Simulation summary

GaNbO4 in P2/c by DFT (r2SCAN) -> vibrational entropy at 50 K 4.2 J/(mol K), vibrational entropy at 100 K 19.8 J/(mol K), vibrational entropy at 200 K 61.8 J/(mol K), vibrational entropy at 298 K 101.4 J/(mol K), vibrational entropy at 600 K 189.6 J/(mol K), vibrational entropy at 1000 K 261.6 J/(mol K)
ZrGeSb in P4/nmm by DFT (r2SCAN) -> vibrational entropy at 50 K 8.7 J/(mol K), vibrational entropy at 100 K 34.2 J/(mol K), vibrational entropy at 200 K 76.2 J/(mol K), vibrational entropy at 298 K 104.1 J/(mol K), vibrational entropy at 600 K 155.1 J/(mol K), vibrational entropy at 1000 K 193.2 J/(mol K)
Ca2GaVO6 in P21/c by DFT (r2SCAN) -> vibrational entropy at 50 K 7 J/(mol K), vibrational entropy at 100 K 38 J/(mol K), vibrational entropy at 200 K 118 J/(mol K), vibrational entropy at 298 K 188 J/(mol K), vibrational entropy at 600 K 340 J/(mol K), vibrational entropy at 1000 K 462 J/(mol K)
Sr10MgRu4O20 in #87 by DFT (r2SCAN) -> vibrational entropy at 50 K 52 J/(mol K), vibrational entropy at 100 K 217 J/(mol K), vibrational entropy at 200 K 550 J/(mol K), vibrational entropy at 298 K 816 J/(mol K), vibrational entropy at 600 K 1362 J/(mol K), vibrational entropy at 1000 K 1792 J/(mol K)
CaRh2P2 in I4/mmm by DFT (r2SCAN) -> vibrational entropy at 50 K 8.0 J/(mol K), vibrational entropy at 100 K 36.5 J/(mol K), vibrational entropy at 200 K 94.5 J/(mol K), vibrational entropy at 298 K 137.5 J/(mol K), vibrational entropy at 600 K 220.5 J/(mol K), vibrational entropy at 1000 K 283.0 J/(mol K)
Sr2MnHfO6 in #12 by r²SCAN+U -> vibrational entropy at 50 K 14 J/(mol K), vibrational entropy at 100 K 57 J/(mol K), vibrational entropy at 200 K 145 J/(mol K), vibrational entropy at 298 K 218 J/(mol K), vibrational entropy at 600 K 370 J/(mol K), vibrational entropy at 1000 K 493 J/(mol K)
Ga2Al2GeO8 in #12 by DFT (r2SCAN) -> vibrational entropy at 50 K 5 J/(mol K), vibrational entropy at 100 K 31 J/(mol K), vibrational entropy at 200 K 109 J/(mol K), vibrational entropy at 298 K 186 J/(mol K), vibrational entropy at 600 K 368 J/(mol K), vibrational entropy at 1000 K 523 J/(mol K)
α-FeSO4 in Cmcm by r²SCAN+U -> vibrational entropy at 50 K 6.0 J/(mol K), vibrational entropy at 100 K 25.2 J/(mol K), vibrational entropy at 200 K 66.6 J/(mol K), vibrational entropy at 298 K 101.4 J/(mol K), vibrational entropy at 600 K 181.2 J/(mol K), vibrational entropy at 1000 K 250.8 J/(mol K) [lab value: standard entropy = 121 J/(mol K) (298.15 K)]
half-Heusler ErPdSb by DFT (r2SCAN) -> vibrational entropy at 50 K 14.7 J/(mol K), vibrational entropy at 100 K 46.5 J/(mol K), vibrational entropy at 200 K 91.5 J/(mol K), vibrational entropy at 298 K 120.0 J/(mol K), vibrational entropy at 600 K 171.3 J/(mol K), vibrational entropy at 1000 K 209.4 J/(mol K)
Mg2HgTe3 in #9 by r²SCAN+rVV10 -> vibrational entropy at 50 K 58.2 J/(mol K), vibrational entropy at 100 K 118.8 J/(mol K), vibrational entropy at 200 K 204.0 J/(mol K), vibrational entropy at 298 K 259.8 J/(mol K), vibrational entropy at 600 K 361.8 J/(mol K), vibrational entropy at 1000 K 437.4 J/(mol K)
CuZn2F6 in P21/c by DFT (r2SCAN) -> vibrational entropy at 50 K 17.1 J/(mol K), vibrational entropy at 100 K 62.1 J/(mol K), vibrational entropy at 200 K 153.9 J/(mol K), vibrational entropy at 298 K 226.8 J/(mol K), vibrational entropy at 600 K 370.8 J/(mol K), vibrational entropy at 1000 K 483.3 J/(mol K)
C4H14Cl4HgN2 in #14 by r²SCAN+rVV10 -> vibrational entropy at 50 K 60 J/(mol K), vibrational entropy at 100 K 150 J/(mol K), vibrational entropy at 200 K 282 J/(mol K), vibrational entropy at 298 K 378 J/(mol K), vibrational entropy at 600 K 598 J/(mol K), vibrational entropy at 1000 K 815 J/(mol K)
Y3ONSe2 in #12 by DFT (r2SCAN) -> vibrational entropy at 50 K 16.8 J/(mol K), vibrational entropy at 100 K 60.2 J/(mol K), vibrational entropy at 200 K 138.6 J/(mol K), vibrational entropy at 298 K 196.0 J/(mol K), vibrational entropy at 600 K 309.4 J/(mol K), vibrational entropy at 1000 K 396.2 J/(mol K)
In2GaVO6 in #146 by r²SCAN+U -> vibrational entropy at 50 K 9 J/(mol K), vibrational entropy at 100 K 41 J/(mol K), vibrational entropy at 200 K 119 J/(mol K), vibrational entropy at 298 K 189 J/(mol K), vibrational entropy at 600 K 340 J/(mol K), vibrational entropy at 1000 K 462 J/(mol K)
CoGaRhO4 in #91 by r²SCAN+U -> vibrational entropy at 50 K 4.9 J/(mol K), vibrational entropy at 100 K 23.1 J/(mol K), vibrational entropy at 200 K 71.4 J/(mol K), vibrational entropy at 298 K 116.9 J/(mol K), vibrational entropy at 600 K 220.5 J/(mol K), vibrational entropy at 1000 K 305.2 J/(mol K)
BaNdCuO2(BO3) in P4bm by DFT (r2SCAN) -> vibrational entropy at 50 K 15.3 J/(mol K), vibrational entropy at 100 K 54.9 J/(mol K), vibrational entropy at 200 K 133.2 J/(mol K), vibrational entropy at 298 K 195.3 J/(mol K), vibrational entropy at 600 K 326.7 J/(mol K), vibrational entropy at 1000 K 434.7 J/(mol K)